Crystal; Space group; Functional; Volume of the conventional unit cell (hexagonal axes) [Å³]; Number of atoms in the cell
SrAg2ZrSn2; R3m; rev-vdW-DF2; 460.1; 18